Within DFT-r2SCAN, La2TiIr4Si3 (P-4m2) is found to have an interband ε2 (3 eV) of 17 and an interband ε2 (5 eV) of 10.
Within DFT-r2SCAN, DyRh4B4 (P42/nmc) is found to have an interband ε2 (0.5 eV) of 50, an interband ε2 (0.75 eV) of 40, an interband ε2 (1 eV) of 25, an interband ε2 (1.25 eV) of 27, an interband ε2 (1.5 eV) of 27 and an interband ε2 (2 eV) of 19.
Sr2BiO4 (Pbam, #55) was studied in DFT-r2SCAN, where its interband ε2 (3 eV) equals 2.3 and its interband ε2 (5 eV) equals 3.8.
Zr5SnSb3 (P63/mcm, #193) was studied in DFT-r2SCAN, where its interband ε2 (0.5 eV) equals 53, its interband ε2 (0.75 eV) equals 54, its interband ε2 (1 eV) equals 42, its interband ε2 (1.25 eV) equals 32, its interband ε2 (1.5 eV) equals 26 and its interband ε2 (2 eV) equals 18.
Within DFT-r2SCAN, Ta4SiB (P4/mcc, #124) is found to have an interband ε2 (3 eV) of 17 and an interband ε2 (5 eV) of 10.
CaNi6Ge4 (P-6m2) was studied in DFT-r2SCAN, where its interband ε2 (0.5 eV) equals 72, its interband ε2 (0.75 eV) equals 61, its interband ε2 (1 eV) equals 31, its interband ε2 (1.25 eV) equals 22, its interband ε2 (1.5 eV) equals 21 and its interband ε2 (2 eV) equals 20.
Within DFT-r2SCAN, Ca3Ge2Si2 (Immm, #71) is found to have an interband ε2 (3 eV) of 15 and an interband ε2 (5 eV) of 7.6.
Within DFT-r2SCAN, Y3Ir7B2 (R-3m, #166) is found to have an interband ε2 (3 eV) of 17 and an interband ε2 (5 eV) of 7.7.
CaNiCN (P4/nmm, #129) was studied in DFT-r2SCAN, where its interband ε2 (3 eV) equals 9.1 and its interband ε2 (5 eV) equals 3.6.
Sc2PtGa3 (P3m1, #156) was studied in DFT-r2SCAN, where its interband ε2 (3 eV) equals 15 and its interband ε2 (5 eV) equals 9.9.
Within DFT-r2SCAN, BaBiO3 (R-3) is found to have an interband ε2 (3 eV) of 0.92 and an interband ε2 (5 eV) of 3.4.
Within DFT-r2SCAN, Ag2AuTe3 (Immm) is found to have an interband ε2 (0.5 eV) of 119, an interband ε2 (0.75 eV) of 46, an interband ε2 (1 eV) of 21, an interband ε2 (1.25 eV) of 10, an interband ε2 (1.5 eV) of 4.7 and an interband ε2 (2 eV) of 2.6.